tetragonal V$_{2}$SiO$_{5}$ (I4$_{1}$/amd) by PBEsol → transverse wave speed c$_{T}$ in a polycrystalline solid 4.673 km/s, elastic-constant Debye temperature T$_{D}$ 700.5 K
Pb2AlTaO6 (Pmm2) by PBEsol → transverse wave speed c$_{T}$ in a polycrystalline solid 3.330 km/s, elastic-constant Debye temperature T$_{D}$ 479.0 K
CuInAl2Ga2O8 (Imm2) by PBEsol → transverse wave speed c$_{T}$ in a polycrystalline solid 3.312 km/s, elastic-constant Debye temperature T$_{D}$ 507.6 K
Pt2NiGa (P4/mmm) by PBEsol → transverse wave speed c$_{T}$ in a polycrystalline solid 2.353 km/s, elastic-constant Debye temperature T$_{D}$ 329.8 K
orthorhombic ordered NbW$_{0.5}$Mo$_{4.5}$ (Immm) by PET-OMAD-S (machine-learned potential) → transverse wave speed c$_{T}$ in a polycrystalline solid 2.836 km/s, elastic-constant Debye temperature T$_{D}$ 378.8 K
monoclinic Na$_{4}$GaICl$_{4}$ (C2/m) by PET-MAD-S 1.6 (machine-learned potential) → transverse wave speed c$_{T}$ in a polycrystalline solid 2.097 km/s, elastic-constant Debye temperature T$_{D}$ 236.1 K
Sc3OsRuAu (I4/mmm) by PET-OMAD-S (machine-learned potential) → transverse wave speed c$_{T}$ in a polycrystalline solid 2.368 km/s, elastic-constant Debye temperature T$_{D}$ 308.0 K
tetragonal RhCo$_{3}$ (P4/mmm) by PBEsol → transverse wave speed c$_{T}$ in a polycrystalline solid 3.344 km/s, elastic-constant Debye temperature T$_{D}$ 494.6 K
orthorhombic Cr$_{2}$Pd$_{2}$Ag$_{3}$Au (Fmmm) by SevenNet-l3i5 (machine-learned potential) (remark: doubtful: it relaxed to a cell whose proportions differ from the given one's by over 8%) → transverse wave speed c$_{T}$ in a polycrystalline solid 1.907 km/s, elastic-constant Debye temperature T$_{D}$ 249.2 K
monoclinic Ti$_{2}$TaSiGe$_{5}$ (C2) by PET-OMAD-S (machine-learned potential) → transverse wave speed c$_{T}$ in a polycrystalline solid 3.426 km/s, elastic-constant Debye temperature T$_{D}$ 454.4 K